Calculated properties

## EuLuN₂ (europium lutetium nitride) [P4/mmm, No. 123]
r2SCAN results
density: 10.10 g/cm³
energy above competing phases: 72 meV/atom
cohesive energy: 5.53 eV/atom
states at Fermi level: 0.82 per eV per atom

## KScSe₂ (potassium scandium selenide) [P3̄m1, No. 164]
r2SCAN+rVV10 results
density: 3.87 g/cm³
cohesive energy: 4.50 eV/atom

## Tl₂Ti₂F₉ (thallium titanium fluoride) [P1, No. 1]
r2SCAN+U results
density: 5.20 g/cm³
energy above competing phases: 51 meV/atom

## EuCr₂B₆ (europium chromium boride) [Immm, No. 71]
r2SCAN results
density: 6.36 g/cm³
energy above competing phases: -1 meV/atom
cohesive energy: 5.62 eV/atom
states at Fermi level: 0.38 per eV per atom

## AgCoCl₄ (silver cobalt chloride) [P1̄, No. 2]
r2SCAN+rVV10 results
density: 4.23 g/cm³
energy above competing phases: 23 meV/atom
cohesive energy: 3.07 eV/atom

## Mn-Co-Zn compound MnCo₂Zn [Fm3̄m, No. 225]
r2SCAN results
density: 8.43 g/cm³
cohesive energy: 3.53 eV/atom
states at Fermi level: 0.49 per eV per atom

## Rb₇Fe₂F₁₁ (rubidium iron fluoride) [I4/mmm, No. 139]
r2SCAN+U results
density: 4.00 g/cm³
energy above competing phases: 17 meV/atom

## rosiaite-type NiSb2O6 [P-31m]
r2SCAN results
density: 6.46 g/cm³
energy above competing phases: 105 meV/atom
cohesive energy: 4.39 eV/atom

## potassium hexachlorohafnate(IV) (K₂HfCl₆) [R3̄, No. 148]
r2SCAN results
density: 3.05 g/cm³
energy above competing phases: 6 meV/atom
cohesive energy: 4.02 eV/atom

## LiVMo₃O₁₂ (lithium vanadium molybdenum oxide) [P1, No. 1]
r2SCAN+rVV10 results
density: 4.53 g/cm³
energy above competing phases: 27 meV/atom
cohesive energy: 5.66 eV/atom

## Zr2BeB3 [P-6m2]
r2SCAN results
density: 5.66 g/cm³
energy above competing phases: 43 meV/atom
cohesive energy: 6.45 eV/atom
states at Fermi level: 0.27 per eV per atom

## Rb₂LiAlF₆ (rubidium lithium aluminum fluoride) [R3̄m, No. 166]
r2SCAN results
density: 3.93 g/cm³
energy above competing phases: -23 meV/atom
cohesive energy: 4.66 eV/atom